DFT results

formula; space group; method; theoretical bandgap [eV]
ScMnCo4; F-43m; HSE06; 0.00